Crystal & Symmetry & Theory & Cell volume (Z = 2) [Å³] \\
\hline
K4Cd4As2BiSb & I4mm, #107 & r2SCAN & 726.5 \\